At the r²SCAN level, monoclinic niobium monofluoride in C2/m, No. 12 shows a unit cell volume of 2042 Å³ and a number of formula units Z of 60.